Computed values

Calculations on C30H20 [P-1] with HSE06+D3 (remark: doubtful) yield an average electron effective mass of 5.17 mₑ. With r²SCAN+rVV10, we obtain for C7H15NO4 [P21] an average electron effective mass of 25.00 mₑ. With r²SCAN, we obtain for ordered In0.8Ga0.2P [Imm2] an average electron effective mass of 0.09 mₑ. Calculations on Sr2LuSbO6 [C2/m] with r²SCAN yield an average electron effective mass of 0.41 mₑ. Calculations on RbVO9S2 [P212121] with r²SCAN yield an average electron effective mass of 2.70 mₑ. With r²SCAN+rVV10, we obtain for C6H4Br2O2S [Pc] an average electron effective mass of 0.97 mₑ. Calculations on Al7P2As2Sb3 [R3m] with GGA-PBEsol (remark: doubtful) yield an average electron effective mass of 0.16 mₑ. With r²SCAN+rVV10, we obtain for ZnCs4H6 [Cm] an average electron effective mass of 1.30 mₑ.